Simulation summary

r²SCAN+U gives tetragonal MnGaMoO₆ in P4₂nm a Mn 3d orbital occupancy per atom of 4.7, a VBM-referenced center of mass of the occupied Mn 3d partial DOS of -4.83 eV, a Ga 4s orbital occupancy per atom of 0.5, a VBM-referenced center of mass of the occupied Ga 4s partial DOS of -6.92 eV, a Ga 4p orbital occupancy per atom of 0.7 and a VBM-referenced center of mass of the occupied Ga 4p partial DOS of -5.15 eV. DFT (r2SCAN) predicts that cubic NpSi₃ in Pm3̄m has a Np 6d orbital occupancy per atom of 3.3, an E_F-referenced center of mass of the occupied Np 6d partial DOS of -4.58 eV, a Np 5f orbital occupancy per atom of 4.3, an E_F-referenced center of mass of the occupied Np 5f partial DOS of -0.98 eV, a Si 3p orbital occupancy per atom of 2.3 and an E_F-referenced center of mass of the occupied Si 3p partial DOS of -3.72 eV.